First-principles data

r2SCAN+rVV10 run on C₁₁H₁₁BF₂O₃S (P1̄) finished: V/N = 9.7 Å3/atom
r2SCAN+rVV10 run on As₂GeLa₄Se (P2/m) finished: computed energy band gap = 0.00 eV
r²SCAN run on Ca2Ni4InSb3 (P-4m2) finished: formation energy per atom = -0.53 eV atom⁻¹
r2SCAN+D4 run on BiHf₂ (C2/m) finished: bulk modulus K = 105 GPa